Computed values

* intermetallic RhCu2 [#164]: r²SCAN ⟨μ_spin(Rh)⟩ including induced moments 0.39 μ_B
* NaCo2FeF8 [Cmmm]: r2SCAN+U ⟨μ_spin(Co)⟩ including induced moments 3 μ_B, ⟨μ_spin(Fe)⟩ including induced moments 5 μ_B
* trirutile VTa2O6: r2SCAN+U ⟨μ_spin(V)⟩ including induced moments 3 μ_B
* intermetallic Cr2CoIr [#123]: r²SCAN ⟨μ_spin(Cr)⟩ including induced moments 2.55 μ_B, ⟨μ_spin(Co)⟩ including induced moments 1.25 μ_B
* BaTiF5 (barium titanium fluoride) [#15]: r2SCAN+U ⟨μ_spin(Ti)⟩ including induced moments 1 μ_B
* NiMg2SbO6 [#11]: r2SCAN+U ⟨μ_spin(Ni)⟩ including induced moments 1 μ_B
* Ba2CoRuO6 (barium cobalt ruthenium oxide) [#12]: r²SCAN ⟨μ_spin(Ru)⟩ including induced moments 2.71 μ_B
* intermetallic CoCuZnGa [#99]: r²SCAN (remark: With all its spins parallel, the crystal lies 20 meV per spin above this order in r2SCAN, which is far less than in the model. So its spins don't follow the model, and none of these values can be relied on) ⟨μ_spin(Co)⟩ including induced moments 1.01 μ_B